Computed values

Ta2NbSi2 in P4/mbm by r2SCAN+D3(BJ) -> calculated band gap 0.00 eV
Ba2ZnCoO2Te2 in P3m1 by hybrid DFT (HSE06) -> calculated band gap 2.54 eV
ordered Mg0.2Cd0.8Te in I-4m2, vacancy on the Te sublattice, 2c position, (x, y, z) = (0, 0.5, 0.25) by DD-RSH-CAM (remark: further charges may be stable) -> transition level above valence band (+2/0) 1.25 eV, transition level below conduction band (+2/0) 1.06 eV, transition level above valence band (0/-2) 2.03 eV, transition level below conduction band (0/-2) 0.27 eV
La3Ir4Ge4 in Immm by DFT (r2SCAN) -> elastic constant (C11) 185 GPa, elastic constant (C12) 96.2 GPa, elastic constant (C13) 78.5 GPa, elastic constant (C22) 220 GPa, elastic constant (C23) 123 GPa, elastic constant (C33) 220 GPa
Pd5PtCu6 in Cmmm by DFT (r2SCAN) -> unscreened plasma energy of free electrons 5.48 eV, plasmonic quality −ε1/ε2 at 633 nm 0.42, sunlight absorbed by an opaque piece 35 %, daylight through a 10 nm film 25 %, width of hyperbolic range 0.00 eV, mean interband ε2 from 800 to 2500 nm 25
Ga2S3(010) on top of hexagonal MoTe2(0001) by r2SCAN+rVV10 -> shortest distance across 2.93 Å
Mn3Ni5 in Cmmm, uniaxial strain ε = -1% along [010] by MEAM (force field) (remark: doubtful: it relaxed to a cell whose proportions differ from the given one's by over 8%) -> energy relative to the unstrained cell 0.443 meV/atom, uniaxial stress, positive in tension -1.205 GPa
Sc2InAlN4 in R-3m by DFT (LDA) -> calculated smallest direct gap 1.972 eV
Ta on ZnSe(001) by r2SCAN with HSE06 band edges (remark: this method failed a lab check: a barrier's change between two contacts on one III–V crystal; this method failed a lab check: a barrier's change between two nitrides or other such compounds on Si or Ge) -> electron barrier 1.30 eV, hole barrier 0.99 eV
C2Cl4N3P in Cmcm by SCAN+rVV10 -> hole mass (harmonic mean over directions) 2.096 m_e
LiLa3SnS7 in P63 by DFT (r2SCAN) -> shear modulus 26.2 GPa, Young's modulus 68.1 GPa, Poisson ratio 0.30, density 4.51 g/cm³, hydrostatic bulk modulus 54.6 GPa, universal anisotropy index 1.7; vs experiment: density 4.631 g/cm³ (hexagonal, calculated from X-ray cell)
ZnAlSbTe in R3m, Mg on Al's site by r2SCAN+rVV10 with HSE06 band edges -> transition level above valence band (0/-1) 0.05 eV, transition level below conduction band (0/-1) 2.00 eV